First-principles data

Calculations on Cuᵢ diffusion in ZnS [No. 216] (zinc-blende, +1 charge state) with r2SCAN yield a 3D migration energy barrier E_m of 0.49 eV.
With HSE06, we obtain for MgGeAs₂ [No. 122] (pressure: 1.5 GPa) (remark: without LO-TO splitting) an ω_max(Γ) of 304 1/cm.
Calculations on Ta4Co4Si7 [I4/mmm] with r2SCAN yield a formation energy of -0.58 eV per atom.
Calculations on LaAlBr [R-3m] with r²SCAN+rVV10 yield a closest Al–Al contact distance of 2.55 Å and a minimum lanthanum–bromine bond distance d_min of 3.09 Å.